DFT results

| crystal | space group | system | functional | remark | result |
|---|---|---|---|---|---|
| BaSrNb5O9 | No. 123 | random mixed crystal | r2SCAN meta-GGA | - | alloy mixing energy E_mix 0.8 meV atom⁻¹; enthalpic interaction parameter 0.027 eV per shared site; density 6.57 g/cm^3; excess volume over the linear Vegard interpolation between end members 0.0 % |
| AgAlTe0.5S1.5 | I-42d | random alloy | r2SCAN+rVV10 | - | alloy mixing energy E_mix 29.4 meV atom⁻¹; enthalpic interaction parameter 0.314 eV per shared site; density 4.46 g/cm^3; excess volume over the linear Vegard interpolation between end members -0.5 % |
| Hg0.371Mg0.629Te | No. 216 | random mixed crystal | r2SCAN+rVV10 | - | alloy mixing energy E_mix 10.8 meV atom⁻¹; enthalpic interaction parameter 0.092 eV per shared site; density 5.33 g/cm^3; excess volume over the linear Vegard interpolation between end members -0.1 % |
| Cu2Zn0.375Mg0.625SiS4 | Pmn21 | random alloy | r2SCAN meta-GGA | - | alloy mixing energy E_mix 1.2 meV atom⁻¹; enthalpic interaction parameter 0.042 eV per shared site; density 3.65 g/cm^3; excess volume over the linear Vegard interpolation between end members 0.0 % |
| Mg0.75Mn0.25V2O4 | No. 88 | random mixed crystal | r2SCAN+U | - | alloy mixing energy E_mix 1.1 meV atom⁻¹; enthalpic interaction parameter 0.041 eV per shared site; density 4.35 g/cm^3; excess volume over the linear Vegard interpolation between end members 0.0 % |
| Pb0.733Cr0.267Te | No. 225 | random mixed crystal | r2SCAN+rVV10 | - | alloy mixing energy E_mix 64.7 meV atom⁻¹; enthalpic interaction parameter 0.662 eV per shared site; spin magnetisation per atom 0.53 Bohr magnetons per atom; density 7.77 g/cm^3; excess volume over the linear Vegard interpolation between end members 1.2 % |
| ZnTi0.5Ge0.5O3 | No. 148 | random mixed crystal | r2SCAN meta-GGA | - | alloy mixing energy E_mix 14.9 meV atom⁻¹; enthalpic interaction parameter 0.298 eV per shared site; density 5.72 g/cm^3; excess volume over the linear Vegard interpolation between end members 0.0 % |
| Pb0.489Ca0.511Se | No. 225 | random mixed crystal | r2SCAN+rVV10 | - | alloy mixing energy E_mix 17.6 meV atom⁻¹; enthalpic interaction parameter 0.141 eV per shared site; density 6.06 g/cm^3; excess volume over the linear Vegard interpolation between end members 0.8 % |
| NiZn0.238Sc0.762Sb | No. 216 | random mixed crystal | r2SCAN meta-GGA | - | alloy mixing energy E_mix 34.2 meV atom⁻¹; enthalpic interaction parameter 0.566 eV per shared site; density 6.91 g/cm^3; excess volume over the linear Vegard interpolation between end members 0.9 % |
| Ta0.233Ni0.767B | No. 63 | random mixed crystal | r2SCAN meta-GGA | The cell didn't keep the structure that is given, since its atoms moved up to 1.1 Å from their sites, so its values are those of a distorted form | alloy mixing energy E_mix 117.2 meV atom⁻¹; enthalpic interaction parameter 1.310 eV per shared site; density 9.15 g/cm^3; excess volume over the linear Vegard interpolation between end members 3.3 % |
| Cu0.5Ag0.5InTe2 | No. 122 | random mixed crystal | r2SCAN+rVV10 | - | alloy mixing energy E_mix 4.3 meV atom⁻¹; enthalpic interaction parameter 0.068 eV per shared site; density 5.99 g/cm^3; excess volume over the linear Vegard interpolation between end members -0.1 % |
| Pb0.5Ti0.5O2 | No. 136 | random mixed crystal | r2SCAN meta-GGA | - | alloy mixing energy E_mix 48.7 meV atom⁻¹; enthalpic interaction parameter 0.584 eV per shared site; density 7.21 g/cm^3; excess volume over the linear Vegard interpolation between end members 0.7 % |
| Ti2.25Fe0.75AlC | No. 221 | random mixed crystal | r2SCAN meta-GGA | - | alloy mixing energy E_mix 36.9 meV atom⁻¹; enthalpic interaction parameter 0.328 eV per shared site; density 4.55 g/cm^3; excess volume over the linear Vegard interpolation between end members 1.4 % |
| TaTiGaC | No. 194 | random mixed crystal | r2SCAN meta-GGA | - | alloy mixing energy E_mix -43.0 meV atom⁻¹; enthalpic interaction parameter -0.344 eV per shared site; density 9.31 g/cm^3; excess volume over the linear Vegard interpolation between end members -0.3 % |
| Sr1.75Ca0.25SiO4 | No. 14 | random mixed crystal | r2SCAN meta-GGA | - | alloy mixing energy E_mix 4.4 meV atom⁻¹; enthalpic interaction parameter 0.140 eV per shared site; density 4.40 g/cm^3; excess volume over the linear Vegard interpolation between end members 0.2 % |
| Ti3Al0.75Ga0.25 | P63/mmc | random alloy | r2SCAN meta-GGA | - | alloy mixing energy E_mix 0.6 meV atom⁻¹; enthalpic interaction parameter 0.013 eV per shared site; density 4.57 g/cm^3; excess volume over the linear Vegard interpolation between end members 0.0 % |